First-principles data

Bi₂Se₃(0001) (R3̄m) with a SiO₂(001) (P4₁2₁2) overlayer / r2SCAN+rVV10 / work of separation: 0.23 J/m² / shortest distance across: 2.12 Å / interface dipole: 0.61 eV
InP(110) (F4̄3m) with a CaMg₂Sb₂(0001) (P3̄m1) overlayer / r2SCAN+rVV10 / work of separation: 0.824 J/m² / shortest distance across: 2.48 Å / interface dipole: -0.876 eV
Ca₂GeO₄(100) (Pnma) with a NbB₂(112̄0) (P6/mmm) overlayer / r2SCAN+rVV10 (remark: this method failed a lab check: work of separation) / work of separation: 1.44 J/m²
CaSe(100) (Fm3̄m) with a Ta₂C(011̄1) (P3̄m1) overlayer / r2SCAN+rVV10 (remark: this method failed a lab check: work of separation) / work of separation: 1.09 J/m²
LiCl(100) (Fm3̄m) with a Cs₂PtCl₆(100) (Fm3̄m) overlayer / r2SCAN+rVV10 / work of separation: 0.154 J/m² / shortest distance across: 2.65 Å / interface dipole: -0.492 eV
PbTe(110) (Fm3̄m) with a ZnS(110) (F4̄3m) overlayer / r2SCAN+rVV10 / work of separation: 0.399 J/m² / shortest distance across: 2.71 Å / interface dipole: 0.894 eV
TaON(100) (P2₁/c) with an Ir₂Si(010) (Pnma) overlayer / r2SCAN+rVV10 (remark: this method failed a lab check: work of separation) / work of separation: 1.53 J/m²
ZrO₂(100) (Pca2₁) with a ZrN(100) (Fm3̄m) overlayer / r2SCAN+rVV10 (remark: this method failed a lab check: work of separation) / work of separation: 2.04 J/m²
CaZn₂As₂(101̄1) (P3̄m1) with a FeSe₂(101) (Pnnm) overlayer / r2SCAN+rVV10 / work of separation: 0.560 J/m² / shortest distance across: 2.55 Å / interface dipole: 0.300 eV
GaPO₄(0001) (P3₁21) with a Ta₂GaC(0001) (P6₃/mmc) overlayer / r2SCAN+rVV10 (remark: this method failed a lab check: work of separation) / work of separation: 2.49 J/m²
InGaO₃(0001) (P6₃/mmc) with an YPd₃(111) (Pm3̄m) overlayer / r2SCAN+rVV10 (remark: this method failed a lab check: work of separation) / work of separation: 1.99 J/m²
Pb₂ZrTiO₆(110) (I4mm) [perovskite (100)] with a LaMg₃(100) (Fm3̄m) overlayer / r2SCAN+rVV10 (remark: this method failed a lab check: work of separation) / work of separation: 1.76 J/m²
rock salt-type HfC(001) covered by TiN(001) / r2SCAN+rVV10 / work of separation: 1.44 J/m² / work of adhesion (at most twice the metal's surface energy): 1.44 J/m² / contact angle: 101 degrees / spacing: 2.51 Å
Ta₂O₅(100) (C2/c) with a LaZn(110) (Pm3̄m) overlayer / r2SCAN+rVV10 (remark: this method failed a lab check: work of separation) / work of separation: 1.33 J/m²
fluorite-type CeO₂(110) covered by Bi(0001) / r2SCAN+rVV10 (remark: this method failed a lab check: a work of adhesion's change between two substrates) / work of separation: 0.45 J/m² / work of adhesion (at most twice the metal's surface energy): 0.45 J/m² / contact angle: 64 degrees
NbN(101̄0) (P6̄m2) with a Zr₂Si(001) (I4/mcm) overlayer / r2SCAN+rVV10 / work of separation: 3.77 J/m² / shortest distance across: 2.22 Å / contact potential: -1.39 eV
Ta-terminated aluminium diboride-type TaB₂(0001) covered by Mg(0001) / r2SCAN+rVV10 / work of separation: 3.08 J/m² / work of adhesion (at most twice the metal's surface energy): 1.33 J/m² / contact angle: 0 degrees / spacing: 2.43 Å
AlGa₃N₄(010) (Cm) [wurtzite (11-20)] with a TiN(100) (Fm3̄m) overlayer / r2SCAN+rVV10 (remark: this method failed a lab check: work of separation) / work of separation: 1.25 J/m²
Pm-3m FeCo(110) on Fm-3m Cu(110) / r2SCAN+rVV10 / work of separation: 3.46 J/m² / shortest distance across: 2.39 Å / contact potential: 0.368 eV
RbLuS₂(0001) (R3̄m) with a Ru(0001) (P6₃/mmc) overlayer / r2SCAN+rVV10 (remark: this method failed a lab check: work of separation) / work of separation: 0.48 J/m²
MoTe₂(0001) (P6₃/mmc) with a SrO(100) (Fm3̄m) overlayer / r2SCAN+rVV10 / work of separation: 0.379 J/m² / shortest distance across: 3.48 Å / interface dipole: -0.544 eV
BAs(111)A (F4̄3m) with an Ag₃Sn(100) (Pmmn) overlayer, coincidence cell 2 / r2SCAN+rVV10 (remark: this method failed a lab check: work of separation) / work of separation: 1.55 J/m²
β-YF3-type YF₃(111) covered by TiN(001) / r2SCAN+rVV10 (remark: this method failed a lab check: a work of adhesion's change between two substrates) / work of separation: 0.92 J/m² / work of adhesion (at most twice the metal's surface energy): 0.92 J/m² / contact angle: 119 degrees
Pt-terminated delafossite-type PtCoO₂(0001) covered by Tl(0001) / r2SCAN+rVV10 / work of separation: 3.48 J/m² / work of adhesion (at most twice the metal's surface energy): 0.94 J/m² / contact angle: 0 degrees / spacing: 2.33 Å
R-3m PdCoO2(0001) on P63/mmc BN(0001) / r2SCAN+rVV10 (remark: this method failed a lab check: work of separation) / work of separation: 1.22 J/m²
Im-3m Nb(111) on I41/a BaMoO4(001) / r2SCAN+rVV10 (remark: this method failed a lab check: work of separation) / work of separation: 1.77 J/m²
Al₂O₃(011̄2) (R3̄c) with a Cu(110) (Fm3̄m) overlayer / r2SCAN+rVV10 (remark: this method failed a lab check: work of separation) / work of separation: 1.28 J/m²
P21/m MoTe2(001) on Im-3m W(110) / r2SCAN+rVV10 / work of separation: 1.64 J/m² / shortest distance across: 2.69 Å / contact potential: -0.317 eV
P63/mmc MoS2(0001) on P-3m1 ZrS2(0001) / r2SCAN+rVV10 / work of separation: 0.29 J/m² / shortest distance across: 3.36 Å / interface dipole: -0.06 eV
Cmcm Pd3Te2(110) on R3m MoS2(0001) / r2SCAN+rVV10 (remark: this method failed a lab check: work of separation) / work of separation: 0.424 J/m²
PtS(101) (P4₂/mmc) with an Ag(111) (Fm3̄m) overlayer / r2SCAN+rVV10 (remark: this method failed a lab check: work of separation) / work of separation: 1.60 J/m²
P63/mmc Mg(10-11) on R-3m RbTmS2(10-14) / r2SCAN+rVV10 (remark: this method failed a lab check: work of separation) / work of separation: 0.451 J/m²